Calculated properties

When LaS2 (space group P4/nmm, No. 129) is calculated with PBEsol, the unit cell volume is 130.2 Å³ and the number of atoms in the cell is 6.
When pyrite-type RuS2 is calculated with PBE, the unit cell volume (12 atoms) is 180.2 Å³.
We ran SevenNet-0 (machine-learned potential) on CrSi2 (space group P6422) and found that its unit cell volume is 107.0 Å³ and its number of atoms in the cell is 9.
When SrAg3Ga (space group I4mm, No. 107) is calculated with PBEsol, the unit cell volume (Z = 2) is 219.8 Å³.
When ThOs4B4 (space group P42/n) is calculated with r2SCAN, the unit cell volume is 230.8 Å³, the number of atoms in the cell is 18 and the volume per atom is 12.82 Å³.
We ran r2SCAN on Cs2MgSnTe4 (space group I-42m, No. 121) and found that its unit cell volume (Z = 2) is 644.6 Å³.
When Y2InGa2P5 (space group I4mm, No. 107) is calculated with MACE-MPA-0 (machine-learned potential), the unit cell volume is 409.4 Å³ and the number of formula units Z is 2.
We ran PBEsol on In7GaAl2P8Sb2 (space group Pm, No. 6) and found that its unit cell volume is 509.1 Å³ and its number of formula units Z is 1.
When GeSiC2 (space group P-4m2) is calculated with PBE+D3, the unit cell volume is 44.82 Å³, the number of formula units Z is 1 and the volume per atom is 11.20 Å³.
We ran MACE-MPA-0 (machine-learned potential) on LaOH (space group R-3m, No. 166) and found that its unit cell volume (hexagonal axes, Z = 6) is 281.8 Å³.
We ran r2SCAN on ScPtCu (space group Cmcm, No. 63) and found that its unit cell volume (12 atoms) is 196.6 Å³ and its volume per atom is 16.38 Å³.
When PbSn2Mg2Te5 (space group I4mm, No. 107) is calculated with PBEsol, the unit cell volume (Z = 2) is 596.0 Å³ and the volume per atom is 29.80 Å³.
We ran rev-vdW-DF2 on γ-H4NI and found that its unit cell volume (12 atoms) is 160.7 Å³ and its volume per atom is 13.39 Å³.
When WMoNi5Ir (space group Amm2, No. 38) is calculated with r2SCAN, the unit cell volume (Z = 2) is 195.3 Å³ and the volume per atom is 12.21 Å³.
We ran PBEsol on MgAu2Al (space group Fm-3m, No. 225) and found that its unit cell volume (16 atoms) is 263.6 Å³.
We ran PET-OMat-S (machine-learned potential) on Cd2Sn2SSeTe2 (space group R3m, No. 160) and found that its unit cell volume (hexagonal axes, 24 atoms) is 659.9 Å³.